DFT results

| crystal | symmetry | theory | result |
|---|---|---|---|
| orthorhombic HgAgSI | P2_12_12_1 | r2SCAN+rVV10 | root mean square displacement (RMSD) of Ag along the crystallographic a axis at 298 K 0.256 Å; rms displacement u_rms of Ag along [010] at T = 298 K 0.216 Å; square root of the c-axis mean-square displacement (MSD) of Ag at 298 K 0.241 Å; root mean square displacement (RMSD) of Hg along the crystallographic a axis at 298 K 0.153 Å; rms displacement u_rms of Hg along [010] at T = 298 K 0.195 Å; square root of the c-axis mean-square displacement (MSD) of Hg at 298 K 0.206 Å |
| tetragonal Zn2CdMgO4 | I-42m | DFT-r2SCAN | square root of the c-axis mean-square displacement (MSD) of Mg at 298 K 0.092 Å; 298 K rms displacement ⟨u_⊥c²⟩^(1/2) of magnesium atoms 0.085 Å; square root of the c-axis mean-square displacement (MSD) of Cd at 298 K 0.111 Å; 298 K rms displacement ⟨u_⊥c²⟩^(1/2) of cadmium atoms 0.095 Å; square root of the c-axis mean-square displacement (MSD) of Zn at 298 K 0.098 Å; 298 K rms displacement ⟨u_⊥c²⟩^(1/2) of zinc atoms 0.090 Å |
| rhombohedral YKTe2 | R-3m | r2SCAN+rVV10 | square root of the c-axis mean-square displacement (MSD) of K at 298 K 0.129 Å; 298 K rms displacement ⟨u_⊥c²⟩^(1/2) of potassium atoms 0.143 Å; square root of the c-axis mean-square displacement (MSD) of Y at 298 K 0.114 Å; 298 K rms displacement ⟨u_⊥c²⟩^(1/2) of yttrium atoms 0.101 Å; square root of the c-axis mean-square displacement (MSD) of Te at 298 K 0.107 Å; 298 K rms displacement ⟨u_⊥c²⟩^(1/2) of tellurium atoms 0.105 Å |
| tetragonal InPt2Zr2Sb | I-42d | DFT-r2SCAN | square root of the c-axis mean-square displacement (MSD) of Sb at 298 K 0.068 Å; 298 K rms displacement ⟨u_⊥c²⟩^(1/2) of antimony atoms 0.066 Å |
| γ-Ca2SiO4 | - | DFT-r2SCAN | root mean square displacement (RMSD) of O along the crystallographic a axis at 298 K 0.088 Å; rms displacement u_rms of O along [010] at T = 298 K 0.083 Å; square root of the c-axis mean-square displacement (MSD) of O at 298 K 0.079 Å |
| rhombohedral In2NiBiO6 | R3 | r2SCAN+U | square root of the c-axis mean-square displacement (MSD) of Bi at 298 K 0.081 Å; 298 K rms displacement ⟨u_⊥c²⟩^(1/2) of bismuth atoms 0.068 Å; square root of the c-axis mean-square displacement (MSD) of Ni at 298 K 0.076 Å; 298 K rms displacement ⟨u_⊥c²⟩^(1/2) of nickel atoms 0.073 Å; square root of the c-axis mean-square displacement (MSD) of In at 298 K 0.077 Å; 298 K rms displacement ⟨u_⊥c²⟩^(1/2) of indium atoms 0.068 Å |
| monoclinic Zr4Sr3BaO12 | Pm | DFT-r2SCAN | root mean square displacement (RMSD) of Ba along the crystallographic a axis at 298 K 0.076 Å; rms displacement u_rms of Ba along [010] at T = 298 K 0.075 Å; square root of the c-axis mean-square displacement (MSD) of Ba at 298 K 0.079 Å; root mean square displacement (RMSD) of Sr along the crystallographic a axis at 298 K 0.088 Å; rms displacement u_rms of Sr along [010] at T = 298 K 0.093 Å; square root of the c-axis mean-square displacement (MSD) of Sr at 298 K 0.096 Å |
| orthorhombic GaV3N | Cmcm | DFT-r2SCAN | root mean square displacement (RMSD) of N along the crystallographic a axis at 298 K 0.063 Å; rms displacement u_rms of N along [010] at T = 298 K 0.068 Å; square root of the c-axis mean-square displacement (MSD) of N at 298 K 0.066 Å |
| tetragonal InAgGeSe4 | I-4 | r2SCAN+rVV10 | square root of the c-axis mean-square displacement (MSD) of Ag at 298 K 0.161 Å; 298 K rms displacement ⟨u_⊥c²⟩^(1/2) of silver atoms 0.178 Å; square root of the c-axis mean-square displacement (MSD) of In at 298 K 0.131 Å; 298 K rms displacement ⟨u_⊥c²⟩^(1/2) of indium atoms 0.124 Å; square root of the c-axis mean-square displacement (MSD) of Ge at 298 K 0.111 Å; 298 K rms displacement ⟨u_⊥c²⟩^(1/2) of germanium atoms 0.123 Å |
| monoclinic CeLa2Cs2S6 | C2/m | r2SCAN+rVV10 | root mean square displacement (RMSD) of Ce along the crystallographic a axis at 298 K 0.088 Å; rms displacement u_rms of Ce along [010] at T = 298 K 0.084 Å; square root of the c-axis mean-square displacement (MSD) of Ce at 298 K 0.112 Å; root mean square displacement (RMSD) of S along the crystallographic a axis at 298 K 0.110 Å; rms displacement u_rms of S along [010] at T = 298 K 0.109 Å; square root of the c-axis mean-square displacement (MSD) of S at 298 K 0.117 Å |
| orthorhombic Al4GaSb5 | Imm2 | r2SCAN+rVV10 | root mean square displacement (RMSD) of Sb along the crystallographic a axis at 298 K 0.099 Å; rms displacement u_rms of Sb along [010] at T = 298 K 0.098 Å; square root of the c-axis mean-square displacement (MSD) of Sb at 298 K 0.098 Å |
| orthorhombic PrRb2Cl5 | Pnma | r2SCAN+rVV10 | root mean square displacement (RMSD) of Rb along the crystallographic a axis at 298 K 0.153 Å; rms displacement u_rms of Rb along [010] at T = 298 K 0.139 Å; square root of the c-axis mean-square displacement (MSD) of Rb at 298 K 0.159 Å; root mean square displacement (RMSD) of Pr along the crystallographic a axis at 298 K 0.129 Å; rms displacement u_rms of Pr along [010] at T = 298 K 0.104 Å; square root of the c-axis mean-square displacement (MSD) of Pr at 298 K 0.118 Å |